DFT results

With DFT (r2SCAN), we obtain for Mg8CuGa2 (space group C2/m) a volume of the conventional unit cell (Z = 2) of 434.1 Å³.
With r²SCAN+rVV10, we obtain for Zn2ZrTiTe6 (space group Pm) a unit cell volume of 289.1 Å³ and a number of atoms in the cell of 10.
Calculations on GaGe2As (space group Pmm2) with DFT (r2SCAN) yield a unit-cell volume (20 atoms) of 456.6 Å³ and a volume per atom of 22.83 Å³.
With PBE+U, we obtain for monoclinic K2Co3O4 (space group C2/c) a volume of the unit cell (36 atoms) of 540.4 Å³ and a volume per atom of 15.01 Å³.
With DFT (r2SCAN), we obtain for monoclinic ThCoAl (space group C2/m) a cell volume (12 atoms) of 234.4 Å³.
With DFT (LDA), we obtain for hexagonal CaMnPH (space group P63mc) (remark: not the ground state; doubtful) a cell volume V (8 atoms) of 112.2 Å³.
With DFT (r2SCAN), we obtain for monoclinic CuMgSi2O6 (space group C2/c) a volume of the conventional unit cell of 412.0 Å³ and a number of atoms in the cell of 40.
With PET-MAD-S 1.6 (machine-learned potential), we obtain for trigonal In6PAs4Sb (space group P3m1) a cell volume V (Z = 1) of 347.4 Å³.
Calculations on rhombohedral Sr2Au3Ge (space group R-3m) with MACE-MPA-0 (machine-learned potential) yield a volume of the conventional unit cell (hexagonal axes) of 421.6 Å³ and a number of formula units Z of 3.
With PBEsol, at 300 K with vibrations, on the crystal relaxed again in that, we obtain for cubic Ba (space group Im-3m) a cell volume of 118.2 Å³ and a number of atoms in the cell of 2.
With hybrid DFT (HSE06), we obtain for orthorhombic Cu2ZnSiS4 (space group Pmn21) a cell volume (Z = 2) of 293.3 Å³ and a volume per atom of 18.33 Å³.
Calculations on monoclinic Ca2MnNbO6 (space group P21/c) with r²SCAN+U yield a cell volume V (20 atoms) of 233.2 Å³.
Calculations on monoclinic Na2MoPdAs2 (space group P21/m) with DFT (r2SCAN) yield a unit cell volume of 237.7 Å³, a number of atoms in the cell of 12 and a volume per atom of 19.81 Å³.
Calculations on orthorhombic HfTa2Co3Zn6 (space group Cmm2) with DFT-PBEsol yield a conventional cell volume (24 atoms) of 332.6 Å³.
With DFT-PBEsol, we obtain for Ga3Al2As4Sb (space group R3m) a volume of the unit cell (hexagonal axes) of 716.2 Å³ and a number of formula units Z of 3.
Calculations on triclinic NbS3 with HSE06+D3 yield a unit cell volume of 304.7 Å³ and a number of atoms in the cell of 16.